r²SCAN predicts that SnCa$_{3}$H$_{2}$ in #63 has a C$_{V}$ at 50 K of 37.2 J/(mol K), a C$_{V}$ at 100 K of 71.4 J/(mol K), a C$_{V}$ at 200 K of 93.0 J/(mol K), a C$_{V}$ at 298 K of 105.6 J/(mol K), a C$_{V}$ at 600 K of 130.8 J/(mol K) and a C$_{V}$ at 1000 K of 141.6 J/(mol K).
PBEsol+DMFT gives TiV2WN4 in P3m1 a Sommerfeld coefficient of 5.856 mJ/(mol K²).
r2SCAN+rVV10, harmonic, at constant volume predicts that ZnHgTe$_{2}$ in #122 has a C$_{v}$ (r2SCAN, harmonic, T = 298 K) of 97.2 J/(mol K).
r²SCAN predicts that PtPdRhNi in #119 has an E_above_hull of 62 meV/atom, a cohesive energy of 4.98 eV atom⁻¹, a total DOS at the Fermi energy of 0.93 per eV per atom, a bare electronic specific heat coefficient γ of 8.76 mJ/(mol K²), a D$_{calc}$ of 13.87 g/cm³ and a formation energy per atom including spin-orbit coupling of -0.007 eV atom⁻¹.
PBEsol+DMFT predicts that MnNbTa in #74 has a Sommerfeld coefficient of 14.379 mJ/(mol K²).
r²SCAN predicts that RuLaGe in #129 has an E_above_hull of 0.0 meV/atom, a cohesive energy of 5.45 eV atom⁻¹, a total DOS at the Fermi energy of 0.81 per eV per atom, a bare electronic specific heat coefficient γ of 5.73 mJ/(mol K²) and a D$_{calc}$ of 7.80 g/cm³.
r²SCAN predicts that CoFeRbAs$_{2}$ in #119 has an E_above_hull of 27 meV/atom, a cohesive energy of 3.54 eV atom⁻¹, a total DOS at the Fermi energy of 0.18 per eV per atom, a bare electronic specific heat coefficient γ of 2.10 mJ/(mol K²) and a D$_{calc}$ of 5.27 g/cm³.
r²SCAN predicts that Y6MnSi2S14 in P3 has a phonon entropy S$_{ph}$(50 K) of 48 J/(mol K), a phonon entropy S$_{ph}$(100 K) of 182 J/(mol K), a phonon entropy S$_{ph}$(200 K) of 444 J/(mol K), a phonon entropy S$_{ph}$(298 K) of 637 J/(mol K), a phonon entropy S$_{ph}$(600 K) of 1012 J/(mol K) and a phonon entropy S$_{ph}$(1000 K) of 1300 J/(mol K).